First-principles data

- Al2InN3 [Cmc2_1]: an estimate of the branch point (r2SCAN+rVV10) height of the branch point above the valence-band top 2.35 eV